Calculated properties

trigonal Y22Al23B18 (P-3m1, No. 164) by a learned potential, harmonic, at constant volume, on a structure that the potential relaxed and DFT didn't => harmonic heat capacity at 298 K by a learned potential 1304 J/(mol K)
monoclinic Tl2Cu2ZrS4 (C2/m, No. 12), element: Tl by a learned potential, harmonic, at constant volume, on a structure that the potential relaxed and DFT didn't => harmonic heat capacity at 298 K by a learned potential 210.6 J/(mol K)